* Bi3Te2Se2 [C2/m], (001) surface: r²SCAN+rVV10 surface energy per unit area 0.29 J m⁻²
* Ba₃SrHf₂Re₂O₁₂ (210) surface [Pn3̄m]: r2SCAN surface energy per unit area 1.68 J m⁻²
* Ga4SnSb2Se [I-42m], (101) surface: r2SCAN surface energy per unit area 0.61 J m⁻²
* Zr2Zn3 [Fdd2], (110) surface, 7.7 Å film: PBEsol surface energy per unit area 1.87 J m⁻²
* HgMo₆S₈ (011̄2) surface [R3̄], outermost layer S, subsurface S and Mo: r2SCAN surface energy per unit area 0.49 J m⁻²
* LaAu2 [Imma], (110) surface, 7.8 Å film: PET-OMAD-S (machine-learned potential) surface energy per unit area 0.99 J m⁻²
* Rb₃Te (111) surface [Pnma]: r2SCAN surface energy per unit area 0.13 J m⁻²
* X2-Lu2SiO5 [C2/c], (11-1) surface: r2SCAN surface energy per unit area 1.32 J m⁻²
* Sc₃IrC₄ (010) surface [C2/m]: r2SCAN surface energy per unit area 1.99 J m⁻²
* Ba₂CuO₂Br (101̄1) surface [R3̄m]: r²SCAN+rVV10 surface energy per unit area 0.66 J m⁻²
* PdH₂S₄O₁₄ (100) surface [P2₁/c], outermost layer H, subsurface O: r²SCAN+rVV10 surface energy per unit area 0.23 J m⁻²
* Cu₄AuAl (310) surface [C2/m]: r2SCAN surface energy per unit area 1.32 J m⁻²
* TbMgPd (213̄0) surface [P6̄2m]: r2SCAN surface energy per unit area 1.13 J m⁻²
* CaPdCd (100) surface [Pnma], 10.8 Å thick: HSEsol (remark: doubtful: it includes the strain energy of another functional's geometry) surface energy per unit area 1.15 J m⁻²
* Tl₄In₂Se₅ (111̄) surface [P2₁/c]: r²SCAN+rVV10 (remark: perhaps lowered by a distortion) surface energy per unit area 0.31 J m⁻²
* Cs₈Pb₇HgBr₂₄ (010) surface [P1̄]: r²SCAN+rVV10 surface energy per unit area 0.22 J m⁻²